rhombohedral Ca4IrO6 (R-3c), Ca 2p core level, reference: calcium, in space group 225 / r2SCAN / binding energy from the Fermi level: 344.98 eV / binding energy shift: -1.22 eV / initial state part of the shift: -2.93 eV / screening part of the shift: 1.70 eV
tetragonal CaIn (I4/mmm) / r2SCAN / vibrational free energy (50 K): 21 meV/atom / vibrational free energy (100 K): 14 meV/atom / vibrational free energy (200 K): -12 meV/atom / vibrational free energy (298 K): -51 meV/atom / vibrational free energy (600 K): -212 meV/atom / vibrational free energy (1000 K): -486 meV/atom
monoclinic Li3NbO4 (P2/c), chlorine substituting for oxygen, 4g site at (0.26, 0.14, 0.02) / r2SCAN with HSE06 band edges (remark: further charges may be stable) / unpaired electrons (charge +1): 0.00 / unpaired electrons (charge 0): 1 / unpaired electrons (charge -1): 0.00
orthorhombic BaW4N6 (Pmm2) / r2SCAN+rVV10 / volume: 12.5 Å³/atom
tetragonal Ta3Mo4Cr (P4/mmm) / r2SCAN / mean Bader charge (Ta): 0.57 e / mean Bader charge (Mo): -0.47 e / mean Bader charge (Cr): 0.19 e
monoclinic FeBO3 (P2_1/c) / HSE06 / calculated least direct gap: 3.83 eV
rhombohedral In2Ga3P3Sb2 (R3m) / r2SCAN+SOC / energy of formation: -0.27 eV/atom
monoclinic LiTl3Te2Se6 (C2/m) / r2SCAN + SOC / valence spin splitting: 0.00 meV / valence spin splitting coefficient α: 0.00 eV Å / conduction spin splitting: 0.00 meV / conduction spin splitting coefficient α: 0.00 eV Å